DFT results

Sr3Ta2O8 (C2/c) was studied in DFT (r2SCAN), where its CBM effective mass equals 3.20 mₑ.
Within r2SCAN+rVV10, C7H12INO (P-1) is found to have an average partial charge on carbon by Bader partitioning of 0.26 e, an average partial charge on hydrogen by Bader partitioning of 0.07 e, an average partial charge on oxygen by Bader partitioning of -1.26 e, an average partial charge on nitrogen by Bader partitioning of -1.33 e and an average partial charge on iodine by Bader partitioning of -0.06 e.
Within r2SCAN+rVV10, Se4 Ta1 V1 (C2/m) is found to have a layer height h from lowest to highest nucleus of 3.19 Å, a layer strain upon isolation from the bulk of -0.2 %, a bulk layer spacing d of 6.22 Å and a d_min (interlayer, atom to atom) of 3.62 Å.
Within HSEsol, Ag1 F4 Li1 (I-4) is found to have an enthalpy of formation of -1.7 eV/atom.
Within hybrid DFT (HSE06), palladium incorporated on the yttrium site (PdY) in a-O-Y (40 at.% Y, balance O) (mean of the individual site values) (remark: this method failed its lab check; a learned potential made the glass) is found to have a (0/+) charge transition level above the VBM of 1.60 eV, a (0/+) charge transition level below the CBM of 3.59 eV, a (−/0) charge transition level above the VBM of 1.65 eV, a (−/0) charge transition level below the CBM of 3.55 eV, a (2−/−) charge transition level above the VBM of 3.26 eV and a (2−/−) charge transition level below the CBM of 1.94 eV.
S3 W1 (Pm-3m) was studied in rSCAN, where its average volume per atom equals 25 Å^3/atom.
Au1 Ti1 Zn4 (P6/mmm) was studied in DFT (r2SCAN), where its Ti-3d N(E_F) per eV per Ti atom equals 1.62, its Au-5d N(E_F) per eV per Au atom equals 0.11 and its Zn-3d N(E_F) per eV per Zn atom equals 0.009.
Within r2SCAN+U+rVV10, K2Ni(CO3)2·4H2O (P2_1/c) is found to have a VB effective density of states at room temperature of 9.3e+20 cm^-3, an energy offset ΔE to the next same-spin valence band of 0.00 eV and a ΔE to VB top of opposite spin of 0.41 eV.
Within DFT (r2SCAN), ordered In0.25Al0.75Sb (P-43m) (external pressure of 1 GPa) (remark: without LO-TO splitting) is found to have a highest-frequency Γ mode without LO–TO splitting of 332 cm^-1.
Sr2CrUO6 (P21/c) was studied in r2SCAN+U, where its oxygen 2p occupation number per atom equals 4.9 and its mean energy of the filled oxygen 2p states measured from the valence band edge equals -3.06 eV.
Within HSE06 + spin-orbit coupling, the interface of InGaSb (In content 37.5%) with AlAsSb (Sb content 75%), pseudomorphic on In0.125Al0.875Sb(001) is found to have a CBO (AlAs0.25Sb0.75 relative to In0.375Ga0.625Sb) of 0.432 eV, a VBO (In0.375Ga0.625Sb relative to AlAs0.25Sb0.75) of 0.504 eV, a computed bandgap of In0.375Ga0.625Sb of 0.283 eV and a computed bandgap of AlAs0.25Sb0.75 of 1.22 eV.
Within DFT (r2SCAN), Rb3Na4Au4 (Immm) is found to have an interband ε_2 at 3 eV of 1.6 and an interband ε_2 at 5 eV of 3.1.
Within DFT (r2SCAN), Au1 Nb1 V1 (P-1) is found to have a niobium 4d occupation number per atom of 4.4, a normalized first moment of the occupied Nb 4d projected density of states about E_F of -2.04 eV, a vanadium 3d occupation number per atom of 3.9, a normalized first moment of the occupied V 3d projected density of states about E_F of -1.44 eV, a gold 5d occupation number per atom of 9.6 and a normalized first moment of the occupied Au 5d projected density of states about E_F of -5.28 eV.
Ba4Ge3S9Cl2 (P63) was studied in r2SCAN+rVV10, where its atomization energy per atom equals 4.49 eV/atom.
Within PET-OMat-S (machine-learned potential), Hf3SSe2Te3 (P3m1) (remark: doubtful: it includes the strain energy of another functional's geometry) is found to have an enthalpy of formation of -1.1 eV/atom.
Within DFT (r2SCAN), Ba3Pt4In2 (C2/m) is found to have a bulk resistivity times mean free path along the axis where the product is largest of 49.9 ×10⁻¹⁶ Ω m².